DFT results

Tl2CdF4 (space group #139)
functional: HSEsol
cell volume (Z = 2): 253.5 Å³

Mg2Pd3As2 (space group #12)
functional: MACE-MPA-0 (machine-learned potential)
remark: doubtful: it relaxed to a cell whose proportions differ from the given one's by over 8%
cell volume (14 atoms): 237.3 Å³

Na10CaSn12 (space group #217)
functional: r2SCAN
cell volume: 1409 Å³
number of atoms in the cell: 46

Fe5CoNi2B8 (space group #6)
functional: PBEsol
cell volume (Z = 1): 122.9 Å³
volume per atom: 7.684 Å³

PtCoB2 (space group #11)
functional: PBEsol
cell volume: 73.66 Å³
number of formula units Z: 2

Al2AsSb (space group #25)
functional: PBEsol
cell volume (12 atoms): 311.6 Å³
volume per atom: 25.96 Å³

NiO (space group P42/mmc)
functional: r2SCAN+rVV10
cell volume: 38.22 Å³
number of formula units Z: 2

Zn(OH)2·H2O (space group #43)
functional: r2SCAN+rVV10
cell volume (Z = 8): 561.3 Å³

Cd4ZnSe2Te3 (space group R3m)
functional: PBEsol
cell volume (hexagonal axes, 30 atoms): 914.7 Å³

LiSrLaTeO6 (space group #216)
functional: r2SCAN
cell volume: 486.8 Å³
number of atoms in the cell: 40
volume per atom: 12.17 Å³

CaCd7O8 (space group #42)
functional: HSE06
cell volume: 988.2 Å³
number of formula units Z: 4

ScIn3C3 (space group #194)
functional: HISS
cell volume (14 atoms): 210.8 Å³

SrCoRuO5 (space group #14)
functional: r2SCAN
cell volume (Z = 4): 389.8 Å³
volume per atom: 12.18 Å³

In2GaN3 (space group P-3m1)
functional: RPBE+D3
cell volume (Z = 1): 70.67 Å³

Fe3N2S (space group #9)
functional: r2SCAN
cell volume (24 atoms): 313.4 Å³

LaMn2Ge2 (space group #139)
functional: r2SCAN
cell volume (Z = 2): 197.3 Å³

La2ScAlO6 (space group #225)
functional: PBEsol
cell volume (Z = 4): 471.3 Å³

Mg4SiGe (space group #123)
functional: r2SCAN
cell volume (6 atoms): 127.8 Å³

CuCl (space group Fm-3m)
functional: CHGNet 0.3.0 (machine-learned potential)
cell volume: 133.8 Å³
number of formula units Z: 4
volume per atom: 16.72 Å³

HfZr2SiO8 (space group #21)
functional: SevenNet-0 (machine-learned potential)
cell volume: 315.2 Å³
number of formula units Z: 2
volume per atom: 13.13 Å³

Hf2ZnGa (space group P4/mmm)
functional: r2SCAN
cell volume: 71.40 Å³
number of atoms in the cell: 4
volume per atom: 17.85 Å³

Ag2InSbSe4 (space group #39)
functional: PBEsol
cell volume (Z = 4): 881.0 Å³

RuCo8 (space group #139)
functional: r2SCAN
cell volume (Z = 2): 203.8 Å³
volume per atom: 11.32 Å³

Sc6Bi2SbTe3 (space group C2/m)
functional: PBEsol
cell volume (24 atoms): 601.3 Å³